Simulation summary

tetragonal YScIn2N4 in P-42m / PET-MAD-S 1.6 (machine-learned potential) / unit cell volume (8 atoms): 128.2 Å³
YScTe2 in R-3m / r2SCAN+rVV10 / unit cell volume (hexagonal axes, 12 atoms): 324.2 Å³
Li2MgCdHfO5 in P1 / r2SCAN / unit cell volume: 312.9 Å³ / number of formula units Z: 3
orthorhombic KRbGeI4 in Cmcm / r2SCAN / unit cell volume (Z = 4): 1245 Å³
trigonal InSnTe3 in P-31m / r2SCAN+rVV10 / unit cell volume (10 atoms): 344.4 Å³
trigonal TaSnSSe3 in P3m1 / rVV10 / unit cell volume (6 atoms): 145.5 Å³
rhombohedral Pb3ZnSTe3 in R3m / PBEsol / unit cell volume (hexagonal axes): 684.3 Å³ / number of atoms in the cell: 24
Hf3S4 in P63/m / r2SCAN / unit cell volume (14 atoms): 304.1 Å³
monoclinic TaWAl2 in Pm / r2SCAN / unit cell volume: 63.34 Å³ / number of atoms in the cell: 4
tetragonal ThNi2Be2C in I4/mmm / r2SCAN / unit cell volume: 154.0 Å³ / number of atoms in the cell: 12
cubic Fe2VGe in Fm-3m / r2SCAN / unit cell volume (Z = 4): 190.1 Å³
tetragonal Mn16Ni3ZnBi8 in P422 / r2SCAN / unit cell volume: 548.0 Å³ / number of atoms in the cell: 28
trigonal Ca2H2Br in P-3m1 / r2SCAN+rVV10 / unit cell volume (Z = 1): 91.05 Å³ / volume per atom: 18.21 Å³
Ag2HgGeSe4 in I-42m / r2SCAN+rVV10 / unit cell volume: 417.9 Å³ / number of atoms in the cell: 16 / volume per atom: 26.12 Å³
TiNi2Sb in Fm-3m / SevenNet-0 (machine-learned potential) / unit cell volume (16 atoms): 228.9 Å³ / volume per atom: 14.31 Å³
rhombohedral Au3AsS3 in R3c / PBEsol / unit cell volume (hexagonal axes): 863.6 Å³ / number of formula units Z: 6 / volume per atom: 20.56 Å³
CaZrH6 in Fm-3m / PET-MAD-S 1.6 (machine-learned potential) / unit cell volume (32 atoms): 578.5 Å³
cubic RuAl in P2_13 / PET-OMat-S (machine-learned potential) / unit cell volume (8 atoms): 112.7 Å³ / volume per atom: 14.08 Å³
LaFePtGe2 in I-4m2 / MACE-MPA-0 (machine-learned potential) / unit cell volume: 187.5 Å³ / number of atoms in the cell: 10 / volume per atom: 18.75 Å³
cubic Pb2LuNbO6 in Fm-3m / PBEsol / unit cell volume: 563.2 Å³ / number of formula units Z: 4 / volume per atom: 14.08 Å³
orthorhombic PbHfCl6 in Pmma / rVV10 / unit cell volume: 442.8 Å³ / number of formula units Z: 2 / volume per atom: 27.68 Å³
monoclinic AsBi3P2 in Cm / HSE06+D3(BJ) / unit cell volume: 310.1 Å³ / number of atoms in the cell: 12
CuHSe in Ama2 / PET-OMAD-S (machine-learned potential) / unit cell volume (12 atoms): 170.6 Å³ / volume per atom: 14.22 Å³
PtIn2 in Fm-3m / LDA / unit cell volume: 247.8 Å³ / number of atoms in the cell: 12
GaAlB2N4 in Pm / PET-OMat-S (machine-learned potential) / unit cell volume (8 atoms): 66.99 Å³
NaLiRa2F6 in P4/mmm / r2SCAN+rVV10 / unit cell volume: 142.4 Å³ / number of atoms in the cell: 10
cubic ordered NaTa0.75Nb0.25O3 in Im-3m / SevenNet-0 (machine-learned potential) / unit cell volume (40 atoms): 507.7 Å³ / volume per atom: 12.69 Å³
hexagonal CaPdAs in P-6m2 / PBEsol / unit cell volume (Z = 1): 61.68 Å³ / volume per atom: 20.56 Å³
tetragonal Cs2KAs in P4/mmm / PBE / unit cell volume (Z = 1): 343.2 Å³
monoclinic CuHg2GaSe3S in Cm / PBEsol / unit cell volume (Z = 2): 386.3 Å³
rhombohedral Al2NP in R3m / revPBE / unit cell volume (hexagonal axes, 12 atoms): 186.6 Å³
wurtzite Si0.5Ge0.5 / r2SCAN / unit cell volume: 85.20 Å³ / number of atoms in the cell: 4